tetragonal Ni4YP2 [P4_2/mnm, tetragonal]
functional: r2SCAN
ΔHf: -0.86 eV per atom

hexagonal BiSF [P6_3/mmc, hexagonal]
functional: r2SCAN
ΔHf: -1.36 eV per atom

monoclinic ZnCd2Se3 [Cc, monoclinic]
functional: SevenNet-0 (machine-learned potential)
ΔHf: -0.66 eV per atom

Ni4Cu3 [I4/mmm]
functional: r2SCAN
ΔHf: 0.04 eV per atom

tetragonal Ni10LaSi2 [P4/nmm, tetragonal]
functional: r2SCAN
ΔHf: -0.36 eV per atom

orthorhombic AuRb3Cl2 [Immm, orthorhombic]
functional: TPSS
remark: doubtful: it includes the strain energy of another functional's geometry
ΔHf: -1.35 eV per atom

cubic Ga2Ti3O [P4_132, cubic]
functional: r2SCAN
ΔHf: -1.33 eV per atom

tetragonal GaAlBaTe4 [P-42m, tetragonal]
functional: r²SCAN+rVV10
remark: doubtful: it includes the strain energy of another functional's geometry
ΔHf: -0.99 eV per atom

orthorhombic Au3Ag3Pt2 [Fmmm, orthorhombic]
functional: HSE06
ΔHf: -0.04 eV per atom

BaYPd2In4 [Amm2]
functional: r2SCAN
ΔHf: -0.66 eV per atom

orthorhombic ordered Ga0.75Al0.25Sb [Pmm2, orthorhombic]
functional: r²SCAN+D3(BJ)
remark: doubtful: it includes the strain energy of another functional's geometry
ΔHf: -0.21 eV per atom

hexagonal VTiCAs [P-6m2, hexagonal]
functional: r2SCAN
ΔHf: -0.83 eV per atom

monoclinic MgCu2SiTe3S [Cm, monoclinic]
functional: r²SCAN+rVV10
ΔHf: -0.42 eV per atom

orthorhombic Cu3YSr2O7 [Pmmm, orthorhombic]
functional: r2SCAN
ΔHf: -2.08 eV per atom

tetragonal Ag2BaGe2 [I4/mmm, tetragonal]
functional: r2SCAN
ΔHf: -0.36 eV per atom

chalcopyrite CdGeP2
functional: PBE+D3
ΔHf: -0.09 eV per atom
measured: formation enthalpy = -97.2 kJ/mol

monoclinic Sc2SrSe4 [P2/m, monoclinic]
functional: r²SCAN+rVV10
ΔHf: -2.07 eV per atom

hexagonal Ag2Cu3Sr [P6/mmm, hexagonal]
functional: r2SCAN
ΔHf: -0.04 eV per atom

cubic FeTl2LiF6 [Fm-3m, cubic]
functional: r2SCAN
ΔHf: -2.50 eV per atom

CrMoB4 [P6/mmm]
functional: r2SCAN
remark: doubtful
ΔHf: -0.32 eV per atom

Zn5STe4 [I-4m2]
functional: SCAN
remark: doubtful: it includes the strain energy of another functional's geometry
ΔHf: -0.54 eV per atom

tetragonal Ga2Pt2Ca [I4/mmm, tetragonal]
functional: r2SCAN
ΔHf: -0.89 eV per atom

Ca2SnO4 [Pbam]
functional: r²SCAN+rVV10
ΔHf: -2.81 eV per atom

Ni5OF8 [P-1]
functional: r²SCAN+U
ΔHf: -2.10 eV per atom